Computed values

Compound & Symmetry & Theory & Result \\
\hline
InGeF₇ & P2₁ & r2SCAN shifted to the HSE06 gap & refractive index at 589 nm (at 5° from a) 1.49; refractive index at 589 nm (along b) 1.50; refractive index at 589 nm (nearly perpendicular to the ab plane) 1.50 \\
RbSeS₄ & P1̄ & r2SCAN+rVV10 shifted to the HSE06 gap & refractive index at 589 nm (at 21° from a) 2.36; refractive index at 589 nm (at 33° from b) 2.49; refractive index at 589 nm (at 11° from c) 3.32 \\
CsRbPbBr₄ & I4mm & r2SCAN+rVV10 shifted to the HSE06 gap & refractive index at 589 nm (across c) 2.04; refractive index at 589 nm (along c) 1.90 \\
K₂Na₂HgAs₂ & R3̄m & r2SCAN+rVV10 shifted to the HSE06 gap & refractive index at 589 nm (across c) 2.51; refractive index at 589 nm (along c) 3.60 \\
La₂Te₄O₁₁ & C2/c & r2SCAN shifted to the HSE06 gap & refractive index at 589 nm (at 47° from c) 1.97; refractive index at 589 nm (along b) 2.11; refractive index at 589 nm (at 31° from a) 2.21 \\
C₉H₂₀Cl₄N₄O₂Si & P2₁ & r2SCAN+rVV10 shifted to the HSE06 gap & refractive index at 589 nm (at 27° from a) 1.62; refractive index at 589 nm (along b) 1.65; refractive index at 589 nm (at 17° from c) 1.69 \\
K3PmSm2O6 & C2/m & r2SCAN shifted to the HSE06 gap & refractive index at 589 nm (perpendicular to the ab plane) 1.80; refractive index at 589 nm (along a) 1.89; refractive index at 589 nm (along b) 1.89 \\
FeB2O4 & P-1 & r2SCAN+U shifted to the HSE06 gap & refractive index at 589 nm (at 39° from b) 1.82; refractive index at 589 nm (at 36° from a) 1.82; refractive index at 589 nm (at 60° from b) 1.83 \\
Mg₃CoCl₈ & R3̄m & r2SCAN+U+rVV10 shifted to the HSE06 gap & refractive index at 589 nm (across c) 1.77; refractive index at 589 nm (along c) 1.73 \\
BaLaCuTe2Se & Cmcm & r2SCAN+rVV10 shifted to the HSE06 gap & refractive index at 589 nm (along a) 3.14; refractive index at 589 nm (along b) 3.23; refractive index at 589 nm (along c) 3.11 \\
Ba3PoSe2 & P-3m1 & r2SCAN shifted to the HSE06 gap with spin–orbit coupling & refractive index at 589 nm (across c) 2.70; refractive index at 589 nm (along c) 2.65 \\
Cs₃Ce₂YS₆ & C2/m & r2SCAN+rVV10 shifted to the HSE06 gap & refractive index at 589 nm (perpendicular to the ab plane) 2.02; refractive index at 589 nm (along a) 2.09; refractive index at 589 nm (along b) 2.09 \\
CrP₃O₉ & P6̄c2 & r2SCAN+U shifted to the HSE06 gap & refractive index at 589 nm (across c) 1.58; refractive index at 589 nm (along c) 1.63 \\
CsKCeS₃ & C2/c & r2SCAN+rVV10 shifted to the HSE06 gap & refractive index at 589 nm (perpendicular to the bc plane) 2.13; refractive index at 589 nm (along c) 2.48; refractive index at 589 nm (along b) 2.52 \\
C6H6ClN3O2 & Pc & r2SCAN+rVV10 shifted to the HSE06 gap & refractive index at 589 nm (at 32° from a) 1.51; refractive index at 589 nm (at 38° from c) 1.90; refractive index at 589 nm (along b) 2.02 \\
CsMgInCl₆ & P312 & r2SCAN+rVV10 shifted to the HSE06 gap & refractive index at 589 nm (across c) 1.67; refractive index at 589 nm (along c) 1.66 \\
BaTiP2S8 & P-3 & r2SCAN shifted to the HSE06 gap & refractive index at 589 nm (across c) 4.12; refractive index at 589 nm (along c) 3.28 \\
BaPdCl5 & Immm & r2SCAN+rVV10 shifted to the HSE06 gap & refractive index at 589 nm (along a) 0.16; refractive index at 589 nm (along b) 2.41; refractive index at 589 nm (along c) 2.24 \\
YCrWO₆ & P3̄1c & r2SCAN+U shifted to the HSE06 gap & refractive index at 589 nm (across c) 2.22; refractive index at 589 nm (along c) 2.12 \\
KAl(SeO₄)₂ & P3̄ & r2SCAN shifted to the HSE06 gap & refractive index at 589 nm (across c) 1.67; refractive index at 589 nm (along c) 1.66 \\
KNa₂PtO₂ & Pnnm & r2SCAN shifted to the HSE06 gap & refractive index at 589 nm (along a) 2.01; refractive index at 589 nm (along b) 2.27; refractive index at 589 nm (along c) 1.93 \\
K₂NpBr₂Cl₄ & C2/m & r2SCAN+rVV10 shifted to the HSE06 gap & refractive index at 589 nm (along b) 1.75; refractive index at 589 nm (at 5° from c) 1.75; refractive index at 589 nm (nearly perpendicular to the bc plane) 1.80 \\
Li₃Fe(CO₃)(PO₄) & P2₁/m & r2SCAN+U shifted to the HSE06 gap & refractive index at 589 nm (along b) 1.61; refractive index at 589 nm (at 36° from a) 1.68; refractive index at 589 nm (at 29° from c) 1.69 \\
Cs₃PdF₅ & P4/mbm & r2SCAN shifted to the HSE06 gap & refractive index at 589 nm (across c) 1.57; refractive index at 589 nm (along c) 1.58 \\